DFT results

1. V₇S₈ in #2: DFT (r2SCAN) heat capacity at 50 K and constant volume 44 J/(mol K), heat capacity at 100 K and constant volume 158 J/(mol K), heat capacity at 200 K and constant volume 286 J/(mol K), heat capacity at 298 K and constant volume 330 J/(mol K), heat capacity at 600 K and constant volume 363 J/(mol K), heat capacity at 1000 K and constant volume 370 J/(mol K)
2. LaPdGe2 in Cmcm: DFT (r2SCAN) heat capacity at 50 K and constant volume 40.0 J/(mol K), heat capacity at 100 K and constant volume 73.6 J/(mol K), heat capacity at 200 K and constant volume 91.6 J/(mol K), heat capacity at 298 K and constant volume 96.0 J/(mol K), heat capacity at 600 K and constant volume 98.8 J/(mol K), heat capacity at 1000 K and constant volume 99.6 J/(mol K)
3. Y₂BaO₄ in #227: DFT (r2SCAN) heat capacity at 50 K and constant volume 27.3 J/(mol K), heat capacity at 100 K and constant volume 68.6 J/(mol K), heat capacity at 200 K and constant volume 123.9 J/(mol K), heat capacity at 298 K and constant volume 147.0 J/(mol K), heat capacity at 600 K and constant volume 166.6 J/(mol K), heat capacity at 1000 K and constant volume 171.5 J/(mol K)
4. Pt₂BaS₄ in #11: DFT (r2SCAN) heat capacity at 50 K and constant volume 53.2 J/(mol K), heat capacity at 100 K and constant volume 95.2 J/(mol K), heat capacity at 200 K and constant volume 140.0 J/(mol K), heat capacity at 298 K and constant volume 156.1 J/(mol K), heat capacity at 600 K and constant volume 169.4 J/(mol K), heat capacity at 1000 K and constant volume 172.9 J/(mol K)
5. CrBa₂S₃ in #62: r²SCAN+rVV10 heat capacity at 50 K and constant volume 51.0 J/(mol K), heat capacity at 100 K and constant volume 99.6 J/(mol K), heat capacity at 200 K and constant volume 132.6 J/(mol K), heat capacity at 298 K and constant volume 141.6 J/(mol K), heat capacity at 600 K and constant volume 147.6 J/(mol K), heat capacity at 1000 K and constant volume 148.8 J/(mol K)
6. RuMgCa₂O₆ in #14: DFT (r2SCAN) heat capacity at 50 K and constant volume 21 J/(mol K), heat capacity at 100 K and constant volume 73 J/(mol K), heat capacity at 200 K and constant volume 154 J/(mol K), heat capacity at 298 K and constant volume 195 J/(mol K), heat capacity at 600 K and constant volume 233 J/(mol K), heat capacity at 1000 K and constant volume 243 J/(mol K)
7. Y6TeO12 in R-3: DFT (r2SCAN) heat capacity at 50 K and constant volume 46 J/(mol K), heat capacity at 100 K and constant volume 144 J/(mol K), heat capacity at 200 K and constant volume 294 J/(mol K), heat capacity at 298 K and constant volume 369 J/(mol K), heat capacity at 600 K and constant volume 443 J/(mol K), heat capacity at 1000 K and constant volume 462 J/(mol K)
8. CrMnCoO₄ in #91: r²SCAN+U heat capacity at 50 K and constant volume 10.5 J/(mol K), heat capacity at 100 K and constant volume 42.0 J/(mol K), heat capacity at 200 K and constant volume 99.4 J/(mol K), heat capacity at 298 K and constant volume 130.9 J/(mol K), heat capacity at 600 K and constant volume 161.7 J/(mol K), heat capacity at 1000 K and constant volume 169.4 J/(mol K)
9. SnIn₂ZnAs₄ in #121: r²SCAN+rVV10 heat capacity at 50 K and constant volume 69.6 J/(mol K), heat capacity at 100 K and constant volume 132.8 J/(mol K), heat capacity at 200 K and constant volume 177.6 J/(mol K), heat capacity at 298 K and constant volume 188.8 J/(mol K), heat capacity at 600 K and constant volume 196.8 J/(mol K), heat capacity at 1000 K and constant volume 198.4 J/(mol K)
10. InAsSe in #62: r²SCAN+rVV10 heat capacity at 50 K and constant volume 30.3 J/(mol K), heat capacity at 100 K and constant volume 53.4 J/(mol K), heat capacity at 200 K and constant volume 67.8 J/(mol K), heat capacity at 298 K and constant volume 71.7 J/(mol K), heat capacity at 600 K and constant volume 74.1 J/(mol K), heat capacity at 1000 K and constant volume 74.4 J/(mol K)
11. V3AlC2 in P63/mmc: DFT (r2SCAN) heat capacity at 50 K and constant volume 4.8 J/(mol K), heat capacity at 100 K and constant volume 33.0 J/(mol K), heat capacity at 200 K and constant volume 81.6 J/(mol K), heat capacity at 298 K and constant volume 108.0 J/(mol K), heat capacity at 600 K and constant volume 136.8 J/(mol K), heat capacity at 1000 K and constant volume 144.6 J/(mol K)
12. AgAlGeS4 in I-4: DFT (r2SCAN) heat capacity at 50 K and constant volume 44.8 J/(mol K), heat capacity at 100 K and constant volume 86.8 J/(mol K), heat capacity at 200 K and constant volume 134.4 J/(mol K), heat capacity at 298 K and constant volume 153.3 J/(mol K), heat capacity at 600 K and constant volume 168.7 J/(mol K), heat capacity at 1000 K and constant volume 172.2 J/(mol K)
13. YPSe₃S in #2: r²SCAN+rVV10 heat capacity at 50 K and constant volume 46.8 J/(mol K), heat capacity at 100 K and constant volume 88.8 J/(mol K), heat capacity at 200 K and constant volume 123.0 J/(mol K), heat capacity at 298 K and constant volume 135.0 J/(mol K), heat capacity at 600 K and constant volume 145.8 J/(mol K), heat capacity at 1000 K and constant volume 148.2 J/(mol K)
14. CeLi₃Sb₂ in #164: DFT (r2SCAN) heat capacity at 50 K and constant volume 45.0 J/(mol K), heat capacity at 100 K and constant volume 86.4 J/(mol K), heat capacity at 200 K and constant volume 123.6 J/(mol K), heat capacity at 298 K and constant volume 136.2 J/(mol K), heat capacity at 600 K and constant volume 145.8 J/(mol K), heat capacity at 1000 K and constant volume 148.2 J/(mol K)
15. AgCa in #63: DFT (r2SCAN) heat capacity at 50 K and constant volume 24.0 J/(mol K), heat capacity at 100 K and constant volume 40.0 J/(mol K), heat capacity at 200 K and constant volume 47.0 J/(mol K), heat capacity at 298 K and constant volume 48.6 J/(mol K), heat capacity at 600 K and constant volume 49.6 J/(mol K), heat capacity at 1000 K and constant volume 49.8 J/(mol K)
16. Co₇Mo₆ μ phase: DFT (r2SCAN) heat capacity at 50 K and constant volume 68 J/(mol K), heat capacity at 100 K and constant volume 187 J/(mol K), heat capacity at 200 K and constant volume 277 J/(mol K), heat capacity at 298 K and constant volume 302 J/(mol K), heat capacity at 600 K and constant volume 318 J/(mol K), heat capacity at 1000 K and constant volume 322 J/(mol K)
17. Cd₅Te₄S in #160: r²SCAN+rVV10 heat capacity at 50 K and constant volume 124 J/(mol K), heat capacity at 100 K and constant volume 195 J/(mol K), heat capacity at 200 K and constant volume 233 J/(mol K), heat capacity at 298 K and constant volume 242 J/(mol K), heat capacity at 600 K and constant volume 247 J/(mol K), heat capacity at 1000 K and constant volume 249 J/(mol K)
18. InGa2AlO6 in C2/c: DFT (r2SCAN) heat capacity at 50 K and constant volume 20 J/(mol K), heat capacity at 100 K and constant volume 64 J/(mol K), heat capacity at 200 K and constant volume 137 J/(mol K), heat capacity at 298 K and constant volume 181 J/(mol K), heat capacity at 600 K and constant volume 228 J/(mol K), heat capacity at 1000 K and constant volume 241 J/(mol K)
19. SnHgAg₂Te₂Se₂ in #5: r²SCAN+rVV10 heat capacity at 50 K and constant volume 106.4 J/(mol K), heat capacity at 100 K and constant volume 160.0 J/(mol K), heat capacity at 200 K and constant volume 188.0 J/(mol K), heat capacity at 298 K and constant volume 194.4 J/(mol K), heat capacity at 600 K and constant volume 198.4 J/(mol K), heat capacity at 1000 K and constant volume 199.2 J/(mol K)
20. MgMnGa4Se8 in C2: r²SCAN+rVV10 heat capacity at 50 K and constant volume 115 J/(mol K), heat capacity at 100 K and constant volume 221 J/(mol K), heat capacity at 200 K and constant volume 304 J/(mol K), heat capacity at 298 K and constant volume 328 J/(mol K), heat capacity at 600 K and constant volume 343 J/(mol K), heat capacity at 1000 K and constant volume 347 J/(mol K)
21. Al₄Bi₂O₉ in #55: DFT (r2SCAN) heat capacity at 50 K and constant volume 36 J/(mol K), heat capacity at 100 K and constant volume 90 J/(mol K), heat capacity at 200 K and constant volume 196 J/(mol K), heat capacity at 298 K and constant volume 262 J/(mol K), heat capacity at 600 K and constant volume 338 J/(mol K), heat capacity at 1000 K and constant volume 360 J/(mol K)
22. rhabdophane-type SmPO₄ in #181: DFT (r2SCAN) heat capacity at 50 K and constant volume 18.0 J/(mol K), heat capacity at 100 K and constant volume 46.2 J/(mol K), heat capacity at 200 K and constant volume 80.4 J/(mol K), heat capacity at 298 K and constant volume 100.2 J/(mol K), heat capacity at 600 K and constant volume 130.2 J/(mol K), heat capacity at 1000 K and constant volume 141.6 J/(mol K)
23. PbLi₁₀Si₂O₁₀ in #12: DFT (r2SCAN) heat capacity at 50 K and constant volume 44 J/(mol K), heat capacity at 100 K and constant volume 129 J/(mol K), heat capacity at 200 K and constant volume 297 J/(mol K), heat capacity at 298 K and constant volume 398 J/(mol K), heat capacity at 600 K and constant volume 515 J/(mol K), heat capacity at 1000 K and constant volume 552 J/(mol K)
24. 2H-WSe₂: r²SCAN+rVV10 heat capacity at 50 K and constant volume 16.2 J/(mol K), heat capacity at 100 K and constant volume 42.0 J/(mol K), heat capacity at 200 K and constant volume 63.3 J/(mol K), heat capacity at 298 K and constant volume 69.3 J/(mol K), heat capacity at 600 K and constant volume 73.5 J/(mol K), heat capacity at 1000 K and constant volume 74.4 J/(mol K); vs measured: heat capacity 72.6 J/(mol K) (298.15 K)